With SOGGA11, we obtain for Ti substituting for Sc (next to 3 Ga, 1 Ni, 4 Ru and 6 Sc) in Sc4Ru2NiGa (space group R-3m) (1 in 16) a N(E) within ~0.4 eV of EF of 0.550 states/eV per atom.
With r2SCAN+rVV10, we obtain for ScTiB4 (space group P6/mmm) a volume of 9.2 Å³ per atom.
With r2SCAN, we obtain for SrVHTeO6 (space group P21/c) (at 300 K) a median velocity of phonons carrying heat along the worst-conducting direction of 1.7 km s⁻¹ and a median lifetime of the phonons responsible for heat conduction along the hardest heat-flow direction of 9.3 ps.
With r2SCAN, we obtain for a neutral vacancy on the Pt sublattice in Pt3Ta (space group Pmmn, No. 59) (site 2b at 0.25 0.75 0.16, Pt-rich) an unrelaxed E_form of 1.65 eV and a total moment difference (final − initial) of 0.0 μB.
Calculations on BaAs2Sb (space group C2/m, No. 12) with r2SCAN yield an average electron effective mass of 0.32 m0.
Calculations on TmNaS2 (space group R-3m, No. 166) with r2SCAN (remark: 4f levels left out) yield a calculated band-gap energy of 2.74 eV.
With r2SCAN+rVV10, we obtain for GaTeBr (space group Cmc21) a calculated band-gap energy of 2.43 eV.
With r2SCAN+rVV10, we obtain for the (201) surface plane of IrTb6Br10 (space group P-1, No. 2) (terminated by TbBr3 (out of IrTb6Br10), with Tb5IrBr7 (out of IrTb6Br10) and IrTb6Br10 beneath) a perpendicular relaxation of the outermost terbium atoms away from the slab's central plane of -0.01 Å and a perpendicular relaxation of the outermost bromine atoms away from the slab's central plane of 0.01 Å.
With r2SCAN, we obtain for MgIn2O4 (space group Imma) a high-frequency dielectric constant of 3.97.
With ensemble Monte Carlo (on r2SCAN's valleys corrected by HSE06), we obtain for Ag3SbS4 (space group Pmn21, No. 31) an average electron velocity over the first 50 nm at 20 kV/cm of 0.99 10⁷ cm/s and a v_drift (electrons, F = 20 kV/cm) of 1.236 10⁷ cm/s.
With PBEsol+DMFT, we obtain for TaFeCa2O6 (space group P4/mmm, No. 123) a largest screened d-shell local moment in the paramagnetic phase of 4.599 μB and a largest instantaneous d-electron local moment of 4.637 μB.
With r2SCAN, we obtain for HfTiO4 (space group P2/c) (at 600 K) a phonon frequency at which cumulative κ_lat reaches 50% of the total of 84 cm-1 and a phonon frequency at which cumulative κ_lat reaches 90% of the total of 491 cm-1.
Calculations on CuSiS2Se (space group C2/m, No. 12) (+3.6% biaxial strain in the (001) plane, other dimensions held) with rev-vdW-DF2 yield a N(E) within ~0.2 eV of EF of 0.647 states/eV per atom, an energy difference ΔE with respect to the unstrained lattice of 15.24 meV per atom and an average in-plane stress (σxx + σyy)/2 (tensile > 0) of 3.050 GPa.
With r2SCAN+rVV10, we obtain for 1L HfSe2 contacted by Os(0001) a rigid work of separation of 1.26 J/m2, an interfacial spacing of 2.44 Å, a WF of the contact of 5.46 eV and a sheet-induced vacuum level shift of -0.654 eV.
With r2SCAN+rVV10, we obtain for C18H24N4O8S2 (space group P-1, No. 2) a mh* (5° from a) of 12 m0 and a hole effective mass at 13° from the b axis of 27 m0.
Calculations on the NaCl-type ThGe(100)/tetragonal ZrO2(100) interface with r2SCAN+rVV10 yield a shortest distance across the interface of 2.12 Å and an interfacial dipole shift of 1.32 eV.
With r2SCAN+rVV10, we obtain for Mn2LaBaSe5 (space group P4/mmm, No. 123) an ε′(633 nm) of 8.6 and a dielectric loss factor ε″ at 633 nm wavelength of 2.2.
Calculations on AuCa8Sb5 (space group I-4, No. 82) with r2SCAN+rVV10 yield a slope of Eg versus pressure of -16.9 meV/GPa, a calculated ∂Eg/∂(ln V) of 0.70 eV, a calculated V(∂Eg^dir/∂V) of 0.56 eV and a bulk modulus of 41.7 GPa.
With r2SCAN+U, we obtain for O3-sodium cobalt oxide (space group R-3m, No. 166) a specific heat at constant volume at 298 K of 0.635 J/g·K.
Calculations on Co(0001) on Li-ended LiAlO2(101) (γ-LiAlO2 structure) with r2SCAN+rVV10 yield an interfacial separation of 1.75 Å.
With r2SCAN, we obtain for antimony-121 Mössbauer spectra of EuGeSbO6 (space group P312, No. 149) a δ(Sb) relative to InSb of 8.10 mm/s, a Mössbauer quadrupole coupling of antimony of -1.93 mm/s, a principal EFG component Vzz at the Sb site of 4.41 ×10²¹ V/m² and an electric field gradient asymmetry η at the antimony nucleus of 0.02.
Calculations on V2Nb2SrO11 (space group Cm, No. 8) with r2SCAN yield a VB1–VB2 splitting of 0.07 eV.
With r2SCAN+rVV10, we obtain for CaBaAsF (space group P4/nmm, No. 129) a C11 of 80.0 GPa, a C12 of 16.0 GPa, a C13 of 32.2 GPa, a C33 of 41.6 GPa, a C44 of 16.6 GPa and a C66 of 22.7 GPa.
Calculations on gold(I) fluoride (space group P21/m, No. 11) with r2SCAN+rVV10 yield a C44 of 73.5 GPa, a C55 of 15.9 GPa, a C66 of 18.5 GPa, a C15 of -1.4 GPa, a C25 of -17.5 GPa and a C35 of -12.6 GPa.
With r2SCAN, we obtain for the (0001) surface of ZrMn6Sn6 (space group P6/mmm) (ending in Sn over 3 Mn) a work function φ of 4.60 eV.
Calculations on KHCO3 (space group P21/c) with r2SCAN+rVV10 yield an in-plane electron mass of 0.94 m0, a density of states effective mass for electrons of 0.88 m0, an effective DOS Nc (T = 300 K) of 2.1e+19 cm⁻³, a gap to the next-higher conduction band of 0.20 eV, a hole effective mass of 5.0 m0 and a hole effective mass parallel to the layers of 8.4 m0.
Calculations on CoCaP2O7 (space group P-1, No. 2) with r2SCAN+U yield a 1D u_rms(Ca) at 298 K of 0.105 Å, a 1D u_rms(Co) at 298 K of 0.081 Å, a 1D u_rms(P) at 298 K of 0.071 Å and a 1D u_rms(O) at 298 K of 0.094 Å.
With r2SCAN with HSE06 band edges, we obtain for H in an interstitial position in ordered CdSn0.5Ge0.5P2 (space group I-4, No. 82) (in the growth that favours it most) (remark: further charges may be stable) an E_form at the VBM (q = +1) of 0.55 eV and an E_form at the VBM (q = -1) of 3.17 eV.
With r2SCAN, we obtain for In2AlF9 (space group P321) a mean In Bader volume of 11.0 Å^3, a mean Al Bader volume of 3.0 Å^3 and a mean F Bader volume of 15.9 Å^3.
With r2SCAN+U+rVV10, we obtain for CrHCl4 (space group C2/c, No. 15) a dNN(H–Cl) of 1.56 Å and a dNN(Cr–Cl) of 2.34 Å.
Calculations on a neutral Sr vacancy in SrCr2O4 (space group Pmmn) (site 2a at 0.25 0.25 0.14, Sr-rich) with r2SCAN+U yield a total moment difference (final − initial) of 0.0 μB.
With HSE06, we obtain for ordered Hg0.8Zn0.2S (space group R3m, No. 160) a calculated lowest direct bandgap of 0.70 eV.